Calculated properties

Compound, Space group, Functional, Result
orthorhombic In2MnLiCl5, #36, r2SCAN+U+rVV10, average Bader charge of Li 0.90 e; average Bader charge of Mn 1.45 e; average Bader charge of In 0.80 e; average Bader charge of Cl -0.79 e
tetragonal Ra2PoO, #129, r2SCAN+rVV10, average Bader charge of Ra 1.45 e; average Bader charge of Po -1.40 e; average Bader charge of O -1.51 e